{"compound": "Na3Cu2O4", "space_group": "P21/c", "method": "DFT-r2SCAN", "unit-cell volume [Å³]": 471.6, "number of atoms in the cell": 36}
{"compound": "GeMoNi", "space_group": "P6̄m2", "method": "DFT-r2SCAN", "unit-cell volume [Å³]": 40.22, "number of formula units Z": 1, "volume per atom [Å³]": 13.41}
{"compound": "Ga₈GdRu₄", "space_group": "I4/mmm", "method": "DFT-PBEsol", "unit-cell volume (Z = 2) [Å³]": 403.7, "volume per atom [Å³]": 15.53}
{"compound": "Ni5Sb", "space_group": "Cmme", "method": "DFT-r2SCAN", "unit-cell volume (24 atoms) [Å³]": 285.4, "volume per atom [Å³]": 11.89}